formula, symmetry, case, theory, remark, result
barium nickel fluoride BaNi₂F₈, C2, -, r2SCAN+U, -, Curie temperature 42 K; T_MFA 69 K; Weiss constant θ 69 K; energy span of the magnon dispersion 59 meV; spin-wave exchange stiffness D 61 meV Å²; exchange stiffness A 0.32 pJ/m
hcp Ti, P6₃/mmc, rhenium–vacancy pair moving on the titanium sublattice, DFT-r2SCAN, -, "migration barrier within the (0 0 1) plane 0.83 eV; highest transition-state energy among solute hops 0.83 eV; upper-bound estimate of the three-dimensional migration energy barrier 0.92 eV; diffusion activation energy 2.91 eV; energy of vacancy formation 2.34 eV; E_b (solute–vacancy, positive = attractive) 0.26 eV"
MnFe₃Al₄ intermetallic, I4/mmm, -, "r2SCAN, harmonic", -, "r2SCAN wavenumber of the lowest Γ-point optical phonon (negative when imaginary) -89 1/cm; highest Γ-point phonon frequency without LO-TO splitting (r2SCAN) 400 1/cm; DFT (r2SCAN) frequency of the lowest-lying period-doubling lattice mode (imaginary taken as negative) -42 1/cm; largest imaginary phonon frequency (r2SCAN, given as negative, 0 if none) -89 1/cm; highest lattice vibrational frequency from the r2SCAN meta-GGA 400 1/cm"
Fe₃BO₆, Pnma, absolute temperature 600 K, r2SCAN+U, -, phonon frequency below which 50% of the heat is carried for a grain size of 100 nm 90 1/cm; phonon frequency below which 90% of the heat is carried for a grain size of 100 nm 262 1/cm
monoclinic Co₃Se₄, -, -, DFT-r2SCAN, -, elastic tensor component C44 46.2 GPa; elastic tensor component C55 41.6 GPa; elastic tensor component C66 62.8 GPa; elastic tensor component C15 -16.6 GPa; elastic tensor component C25 -10.1 GPa; elastic tensor component C35 -22.2 GPa
magnesium silver germanide Mg₂AgGe, P4/mmm, -, DFT-r2SCAN, -, Fermi-level DOS projected onto Ag 4d orbitals (per eV per Ag atom) 0.027; Fermi-level DOS projected onto Ge 4s orbitals (per eV per Ge atom) 0.052; Fermi-level DOS projected onto Ge 4p orbitals (per eV per Ge atom) 0.44
melt-quenched amorphous GeAsSbSe (atomic ratio Ge:As:Sb:Se = 12:27:5:56), -, -, DFT-HSE06, a learned potential made the glass, computed band gap excluding tail states 2.125 eV
Sr₄Te₃Se, P2/c, -, r2SCAN+rVV10, -, G 24.8 GPa; tensile modulus 61.3 GPa; Poisson's ratio (μ) 0.24; theoretical density 4.77 g/cc; hydrostatic bulk modulus 38.7 GPa; elastic anisotropy index Aᵁ 0.88